First-principles data

We ran r²SCAN+rVV10 on SrAu2O4(100) covered by CaO2H2(0001) and found that its work of separation per unit area is 0.860 J/m2, its shortest nearest-neighbor distance across the interface is 1.63 angstrom and its potential step due to the interface dipole is -2.36 eV.
When Sc8Ni2Ru(51-1) (space group C2/m) (nonmagnetic calculation) is calculated with r2SCAN meta-GGA, the vacuum work function is 3.66 eV.
We ran HSE06+SOC on trirutile magnesium bismuthate and found that its Seebeck coefficient Sa of the undoped material at 600 K is -721 uV/K, its Seebeck coefficient Sa of the undoped material at 900 K is -511 uV/K, its thermopower S (undoped, c direction, 600 K) is -806 uV/K and its thermopower S (undoped, c direction, 900 K) is -560 uV/K.
We ran r²SCAN+U on SrCrF5 (space group P212121) and found that its D_calc is 4.20 g/cm3.
When La2Te2S (space group R-3m) is calculated with r²SCAN+D3(BJ), the softest optical mode frequency at q = 0 (negative if unstable) is 42.61 1/cm.
We ran HSE06 hybrid DFT on VPt (space group P21/m) (keeping the VNi lattice) (remark: without LO-TO splitting) and found that its highest Γ-point phonon frequency is 361 1/cm.
When Au2P3 (space group C2/m) is calculated with r2SCAN meta-GGA, the D(EF) with spin-orbit interaction is 0.02 per eV per atom.
We ran r2SCAN meta-GGA on ordered Hf2NiSb0.5P0.5 (space group Pm) and found that its interband ε2 at 0.5 eV is 54, its interband ε2 at 0.75 eV is 47, its interband ε2 at 1 eV is 33, its interband ε2 at 1.25 eV is 24, its interband ε2 at 1.5 eV is 17 and its interband ε2 at 2 eV is 14.